Computed values

InCuS (Pnma, no. 62); MACE-MPA-0 (machine-learned potential) (remark: doubtful: it relaxed to a cell whose proportions differ from the given one's by over 8%); elastic Debye temperature: 197.7 K
Sn5BiSb4 (I4/mmm, no. 139); r2SCAN+rVV10 (remark: metallic, and in good metals electrons carry most of the heat); bulk over shear modulus: 1.92; longitudinal sound speed: 3.69 km/s; transverse sound speed: 2.04 km/s; mean sound speed: 2.28 km/s; Debye temperature: 221 K; minimum lattice thermal conductivity: 0.46 W/(m K)
Ca2YMoO6 (P21/c, no. 14); r2SCAN+U; mean phonon frequency (Ca): 203 cm-1; mean phonon frequency (Y): 197 cm-1; mean phonon frequency (Mo): 254 cm-1; mean phonon frequency (O): 392 cm-1
GaAl3Sb3As (Pm, no. 6); DFT-LDA; longitudinal speed of sound in a polycrystal: 4.764 km/s; transverse speed of sound in a polycrystal: 2.680 km/s; elastic Debye temperature: 297.0 K
RbCu2VS4 (Ama2, no. 40), nitrogen atom occupying a sulfur lattice site (N_S), 4b lattice site, (x, y, z) = (0.25, 0.3, 0.51), growth limit where this defect forms most easily; r2SCAN with HSE06 band edges; formation energy with Fermi level at valence band top (charge +1): 2.94 eV; formation energy with Fermi level at valence band top (charge 0): 2.23 eV; formation energy with Fermi level at valence band top (charge -1): 3.02 eV
MoCo5 (P-62m, no. 189); r²SCAN; magnetic moment: 1.10 μB per atom
RhSBr (C2/m, no. 12); r2SCAN+rVV10; formation energy: -0.58 eV per atom
LiTbSe2 (R-3m, no. 166), native selenium interstitial (Se_i); r2SCAN with HSE06 band edges (remark: further charges may be stable; 4f levels left out); transition level above valence band (+2/0): 0.41 eV; transition level below conduction band (+2/0): 1.90 eV; transition level above valence band (0/-2): 2.17 eV; transition level below conduction band (0/-2): 0.13 eV
2H-WS2, rhenium atom occupying a tungsten lattice site adjacent to a chlorine atom occupying a sulfur lattice site (Re_W–Cl_S); HSE (remark: at or just beyond a band edge in HSE06); transition level below conduction band (+2/+1): 1.55 eV
P63/mmc Zr(10-10) on P4/nmm Ba2OTe(001); r2SCAN+rVV10; shortest distance across: 2.99 Å; interface dipole: 1.73 eV
Mg4Pd7Si6 (Im-3m, no. 229); r²SCAN; permittivity at 633 nm (ε1): -11; permittivity at 633 nm (ε2): 32
MnAuInTe3 (Pnma, no. 62); r2SCAN+rVV10; formation energy: -0.32 eV per atom